Computed values

With DD-r2SCANH, we obtain for CsBe₄P₃ (space group P4/mmm) (under uniaxial strain of +1% in the [100] direction) a calculated band gap E_g of 1.74 eV.

With r2SCAN+rVV10 with HSE06 band edges, we obtain for In on Cd's site in chalcopyrite CdSnAs2 (space group I-42d) (remark: further charges may be stable) a (+1/0) thermodynamic transition level above the valence band edge of 0.27 eV and a (+1/0) thermodynamic transition level below the conduction band edge of 0.00 eV.